formula  symmetry  case  method  remark  result
Au6PdPt  P4/mmm, No. 123  -  r2SCAN  -  DOS at the Fermi level 0.37 per eV per atom
MnSi2Sm  Cmcm, No. 63  -  r2SCAN  -  average atomic basin volume of samarium from Bader analysis 18.3 Å3; average atomic basin volume of manganese from Bader analysis 13.7 Å3; average atomic basin volume of silicon from Bader analysis 19.9 Å3
BaSn2Te3 (110)  Pmc2_1, No. 26  8.2 Å slab  PBEsol  -  surface EA 3.4 eV
AgMg2InS4  Pmn21  -  the Wannier-Mott model (on r²SCAN's masses and permittivity)  by the Wannier-Mott model  computed exciton binding energy E_b accounted for in the optical band gap 0.11 eV